Sc3PdSi3 (space group #12) was studied in r2SCAN meta-GGA, where its electric field gradient Vzz at Pd equals 4.78 ×10²¹ V/m², its asymmetry parameter η of the Pd EFG tensor equals 0.46, its Pd quadrupolar coupling constant CQ (absolute value) equals 76.3 MHz and its highest Pd NQR frequency equals 22.0 MHz.

Sc6Mg2ON (space group #225) was studied in r2SCAN meta-GGA, where its electric field gradient Vzz at N equals 0.00 ×10²¹ V/m².

CaNi5Ge3 (space group #127) was studied in r2SCAN meta-GGA, where its electric field gradient Vzz at Ca equals -1.24 ×10²¹ V/m², its asymmetry parameter η of the Ca EFG tensor equals 0.14, its Ca quadrupolar coupling constant CQ (absolute value) equals 1.22 MHz and its highest Ca NQR frequency equals 0.261 MHz.

Within r2SCAN meta-GGA, Ba3Rh2Ga9 (space group #71) is found to have an electric field gradient Vzz at Rh of 5.16 ×10²¹ V/m² and an asymmetry parameter η of the Rh EFG tensor of 0.09.

CsAuCl2 (space group R-3m) was studied in r2SCAN+rVV10, where its electric field gradient Vzz at Cs equals 8.78 ×10²¹ V/m², its asymmetry parameter η of the Cs EFG tensor equals 0.00, its Cs quadrupolar coupling constant CQ (absolute value) equals 0.728 MHz, its highest Cs NQR frequency equals 0.156 MHz, its electric field gradient Vzz at Cl equals 17.6 ×10²¹ V/m² and its asymmetry parameter η of the Cl EFG tensor equals 0.00.

Within r2SCAN meta-GGA, RhPd2Cu (space group P4/mmm) is found to have an electric field gradient Vzz at Rh of -3.29 ×10²¹ V/m², an asymmetry parameter η of the Rh EFG tensor of 0.00, an electric field gradient Vzz at Pd of 1.50 ×10²¹ V/m², an asymmetry parameter η of the Pd EFG tensor of 0.00, a Pd quadrupolar coupling constant CQ (absolute value) of 23.9 MHz and a highest Pd NQR frequency of 7.17 MHz.

RbSn2BrCl4 (space group #140) was studied in r2SCAN+rVV10, where its electric field gradient Vzz at Br equals -20.8 ×10²¹ V/m², its asymmetry parameter η of the Br EFG tensor equals 0.00, its Br quadrupolar coupling constant CQ (absolute value) equals 155 MHz, its highest Br NQR frequency equals 77.7 MHz, its electric field gradient Vzz at Cl equals 9.09 ×10²¹ V/m² and its asymmetry parameter η of the Cl EFG tensor equals 0.04.

Within r2SCAN meta-GGA, MgHf3N (space group Cmcm) is found to have an electric field gradient Vzz at Mg of 2.08 ×10²¹ V/m², an asymmetry parameter η of the Mg EFG tensor of 0.12, a Mg quadrupolar coupling constant CQ (absolute value) of 10.0 MHz, a highest Mg NQR frequency of 2.99 MHz, an electric field gradient Vzz at N of 0.91 ×10²¹ V/m² and an asymmetry parameter η of the N EFG tensor of 0.05.